r2SCAN gives SrCaAuSi3 (Fmmm) a lightness (L*) of 71, an a* value of -2, a yellowness (b*) of -4 and a chroma (C*$_{ab}$) of 5.